Compound	Space group	Theory	Result
PtAl7	P2/m	SCAN	cell volume V (Z = 1) 122.3 Å³; volume per atom 15.28 Å³
CdNiF₅	P-1, #2	r²SCAN+U	cell volume V 183.1 Å³; number of atoms in the cell 14
CsCl-type cesium iodide	-	PW91	cell volume V (2 atoms) 100.9 Å³; volume per atom 50.43 Å³
NiAs-type cobalt(II) selenide	-	DFT (r2SCAN)	cell volume V 62.56 Å³; number of atoms in the cell 4
SrPt	Fd-3m	DFT (r2SCAN)	cell volume V 363.2 Å³; number of atoms in the cell 16
Sn3N4	P31c	DFT-PBEsol	cell volume V 473.0 Å³; number of atoms in the cell 28
MgZnGa4O8	F-43m	MACE-MPA-0 (machine-learned potential)	cell volume V 603.6 Å³; number of formula units Z 4
MgHg₂Te₃	Imm2, #44	DFT (LDA)	cell volume V (Z = 2) 394.4 Å³
Cu₂Sn₂Cl₇	C2/m, #12	r²SCAN+rVV10	cell volume V 572.4 Å³; number of formula units Z 2; volume per atom 26.02 Å³
orthorhombic copper germanium selenide	Imm2, #44	r²SCAN+SOC	cell volume V 258.9 Å³; number of formula units Z 2; volume per atom 21.58 Å³
titanium monosilicide	Cmmm, #65	DFT-PBE	cell volume V (Z = 2) 58.47 Å³
La3ScGe3	Pbam	DFT (r2SCAN)	cell volume V 1515 Å³; number of formula units Z 8
Cr6AlGaN2	Fm-3m	DFT (r2SCAN)	cell volume V 437.4 Å³; number of formula units Z 4
Pd₂Ni₃In₃	P-62m, #189	DFT-PBEsol	cell volume V 126.0 Å³; number of formula units Z 1
KTlCl₂	R3m, #160	SevenNet-l3i5 (machine-learned potential)	cell volume V (hexagonal axes) 404.8 Å³; number of atoms in the cell 12; volume per atom 33.73 Å³
TiMo₂PtS₈	P3m1, #156	PBE+D3(BJ)	cell volume V 212.4 Å³; number of formula units Z 1
CsCl-type iron monoaluminide	-	EAM (force field)	cell volume V 26.91 Å³; number of formula units Z 1; volume per atom 13.45 Å³
HfPd₆Sn	P4/mmm, #123	DFT (r2SCAN)	cell volume V (Z = 1) 127.2 Å³
ordered Sn₀.₅Si₀.₅O₂	Cmmm, #65	rigid-ion Morse (force field)	cell volume V 121.0 Å³; number of atoms in the cell 12; volume per atom 10.08 Å³
Ag₃In₂	P-3m1, #164	DFT-PBEsol	cell volume V 102.4 Å³; number of atoms in the cell 5
HfZr3Bi2Sb2	P3m1	r²SCAN+rVV10	cell volume V 202.5 Å³; number of formula units Z 1
Ga₂TaAsO₈	Cmmm, #65	DFT-PBEsol	cell volume V 246.0 Å³; number of formula units Z 2
BaWS₄	I4₁/amd, #141	hybrid DFT (HSE06)	cell volume V (24 atoms) 784.5 Å³
Hf2BBi	P63/mmc	r²SCAN+rVV10	cell volume V 152.0 Å³; number of formula units Z 2
Mn₂Ni₂SbAs	I-42d, #122	DFT (r2SCAN)	cell volume V 380.9 Å³; number of formula units Z 4; volume per atom 15.87 Å³
HfCo2In	Fm-3m	DFT (r2SCAN)	cell volume V 239.7 Å³; number of atoms in the cell 16; volume per atom 14.98 Å³
AuSn₄	Ccce, #68	PET-OMAD-S (machine-learned potential)	cell volume V (Z = 4) 495.9 Å³
Hg3F2	Cmce	r²SCAN+D4	cell volume V (20 atoms) 380.2 Å³; volume per atom 19.01 Å³
Pb₂HgO₂Cl₂	C2/m, #12	MACE-MPA-0 (machine-learned potential)	cell volume V (Z = 2) 320.9 Å³
Sn₇Ge₃Si₆	Pm, #6	DFT (r2SCAN)	cell volume V 427.4 Å³; number of formula units Z 1
Ti2Ga3	Cmcm	SevenNet-0 (machine-learned potential)	cell volume V 326.6 Å³; number of formula units Z 4
ZnGa₂SiN₄	I-42m, #121	DFT (r2SCAN)	cell volume V (16 atoms) 172.5 Å³; volume per atom 10.78 Å³